Computed values

When Cu5Sn2Te7 (space group C2) is calculated with RPBE, the RPBE adsorption energy of H is -0.05 eV, the ΔE_OOH* (RPBE) is 3.652 eV and the RPBE-calculated ΔE_ads(H) − ΔE_ads(OOH) is -3.70 eV.

When Fe5Ge(0001) (space group P-3m1) is calculated with RPBE, the RPBE adsorption energy of H is -0.35 eV, the RPBE adsorption energy of N is -0.59 eV and the hydrogen adsorption energy minus nitrogen adsorption energy calculated with the RPBE functional is 0.235 eV.

When Co2Fe2Ge(01-15) (space group R-3m) is calculated with RPBE, the RPBE adsorption energy of H is -0.509 eV, the ΔE_CO* (RPBE) is -1.30 eV and the RPBE-calculated ΔE_ads(H) − ΔE_ads(CO) is 0.79 eV.

When Ag2GeHgSTe3(010) (space group Cm) is calculated with RPBE (remark: relaxed again to an a axis 9% longer than its try's), the RPBE adsorption energy of H is 0.56 eV.